1. amorphous Ni67Si33: r²SCAN (remark: a learned potential made the glass) vibrational entropy at 300 K 3.25 k_B per atom, zero-point energy 43.4 meV/atom